## Cs2LiLuSb2 in Ibam, No. 72
r2SCAN+rVV10 results
calculated band gap: 1.36 eV

## C7H3NO4Pb in P2_1/c, No. 14
HSE results
calculated band gap: 4.09 eV

## SrCaCo4N4 in I422
HSE results
calculated band gap: 0.00 eV

## In2GaPAs2 in Pm
CAM-B3LYP results
calculated band gap: 2.95 eV

## PtP2 in Pa-3, No. 205, cell parameters taken from PtAs2
GGA-PBEsol results
calculated band gap: 0.38 eV

## Pb3GeSe4 in C2/m
HISS results
calculated band gap: 0.50 eV

## ErPtP in F-43m, No. 216
HSE results
calculated band gap: 0.00 eV

## CuZnAs in P6_3mc, No. 186, (11-20) biaxial strain, ε = -3%
HSE results
remark: doubtful
calculated band gap: 0.28 eV

## Ra2CaWO6 in Fm-3m, No. 225
HSE results
calculated band gap: 4.27 eV

## C24H20CuN14O6 in P-1, No. 2
HSE results
calculated band gap: 3.53 eV

## Sr2SmCu2NbO8 in I4/mcm, No. 140
HSE results
remark: 4f levels left out
calculated band gap: 2.59 eV

## La2MgMnO6 in C2/m
HSE results
calculated band gap: 4.08 eV

## VW2 in I4/mmm, No. 139, shear strain of +1.5% between the [001] and [110] directions
TM results
calculated band gap: 0.00 eV

## K3AcNp2Se6 in C2/m, No. 12
HSE results
calculated band gap: 1.54 eV

## La2MnO4 in I4/mmm, at 16 GPa
AM05+U results
calculated band gap: 1.12 eV

## Sr2Ag6Sn in P-3m1, No. 164
r²SCAN results
calculated band gap: 0.00 eV